Calculations on Ta6NbAl (space group Pm-3) with r2SCAN yield an energy above hull of 52 meV/atom, a cohesive energy of 7.30 eV/atom, a states at Fermi level of 0.76 per eV per atom, an unenhanced Sommerfeld coefficient of 14.32 mJ/(mol K²), a density of 14.02 g/cm³ and a formation energy with spin-orbit coupling of -0.081 eV/atom.

Calculations on BaMnS<sub>2</sub> (space group Cmcm) with r2SCAN+rVV10 yield an isochoric heat capacity (50 K) of 33.2 J/(mol K), an isochoric heat capacity (100 K) of 63.2 J/(mol K), an isochoric heat capacity (200 K) of 86.0 J/(mol K), an isochoric heat capacity (298 K) of 92.8 J/(mol K), an isochoric heat capacity (600 K) of 98.0 J/(mol K) and an isochoric heat capacity (1000 K) of 99.2 J/(mol K).